DFT results

At the r²SCAN+rVV10 level, CrCoPt6 in P4mm (+1% biaxial strain in the (001) plane) shows a near-Fermi-level density of states (DOS, window half-width ≈ 0.4 eV) of 0.998 states/eV per atom and a maximum atom-resolved spin moment of 3.253 μ_B.

At the r²SCAN+SOC level, Ga-site Li (Li_Ga) in ZrAuGa2 in P4/mmm (1 in every 16 substituted) shows a near-Fermi-level density of states (DOS, window half-width ≈ 0.4 eV) of 0.386 states/eV per atom.

At the r2SCAN level, Ta-site Sb (Sb_Ta) (site 3 of 4) in Ta4MoSe10 in Cm (1 in every 12 substituted) shows a near-Fermi-level density of states (DOS, window half-width ≈ 0.4 eV) of 0.463 states/eV per atom.

According to mBEEF, TaTiRh4Al6 in I4/mmm has a near-Fermi-level density of states (DOS, window half-width ≈ 0.4 eV) of 0.323 states/eV per atom and a formation energy referenced to the P4/mmm phases of TiRh2Al3 and TaRh2Al3 of -9.803 meV atom⁻¹.

According to HSE06, Cu2HgSnSe4 in Amm2 has a near-Fermi-level density of states (DOS, window half-width ≈ 0.4 eV) of 0.169 states/eV per atom.

According to MS-PBEl, Fe2InGa3Se8 in C2 (non-spin-polarized) has a near-Fermi-level density of states (DOS, window half-width ≈ 0.4 eV) of 0.725 states/eV per atom.

At the PBEsol level, Mn7Pd9 in I4/mmm (at 3 GPa) (remark: not the ground state) shows a near-Fermi-level density of states (DOS, window half-width ≈ 0.4 eV) of 0.501 states/eV per atom, a near-EF spin polarization of -18.29 % and a maximum atom-resolved spin moment of 3.868 μ_B.

At the HISS level, a neutral interstitial H atom (H_i) in Zr4N3 in C2/m (42 atoms/cell) shows a near-Fermi-level density of states (DOS, window half-width ≈ 0.4 eV) of 0.300 states/eV per atom.

According to r2SCAN, Cu2ZnSnS3Se in Cc (+2% (001) biaxial strain) has a near-Fermi-level density of states (DOS, window half-width ≈ 0.4 eV) of 0.290 states/eV per atom, an elastic strain energy of 5.066 meV atom⁻¹ and an avg. in-plane stress (+ = tension) of 2.079 GPa.

At the PBEsol level, Ti-site Mo (Mo_Ti) in TiRu2Ni2Al3 in Cm (1 in every 4 substituted) (remark: doubtful: it relaxed to a cell whose proportions differ from the given one's by over 8%) shows a near-Fermi-level density of states (DOS, window half-width ≈ 0.4 eV) of 0.540 states/eV per atom.

At the PBEsol level, HfTi5Mo2Ga4 in C2/m (+0.8% (001) biaxial strain) shows a near-Fermi-level density of states (DOS, window half-width ≈ 0.4 eV) of 0.601 states/eV per atom, an elastic strain energy of 1.646 meV atom⁻¹ and an avg. in-plane stress (+ = tension) of 2.138 GPa.

According to PBEsol, IrPt3Si8 in Pm-3m has a near-Fermi-level density of states (DOS, window half-width ≈ 0.4 eV) of 0.167 states/eV per atom.

At the TM level, AlB2-type ZrB2 shows a near-Fermi-level density of states (DOS, window half-width ≈ 0.4 eV) of 0.103 states/eV per atom.

According to LDA, BaV2P2 in I4/mmm has a near-Fermi-level density of states (DOS, window half-width ≈ 0.4 eV) of 0.715 states/eV per atom.

At the optB88-vdW level, TaSeS in Cm shows a near-Fermi-level density of states (DOS, window half-width ≈ 0.4 eV) of 0.483 states/eV per atom.

At the PBEsol level, a neutral Ti-on-Al antisite (site 4 of 6) in TiNbW2Al12 in Pmmm (32-atom cell) shows a near-Fermi-level density of states (DOS, window half-width ≈ 0.4 eV) of 0.394 states/eV per atom.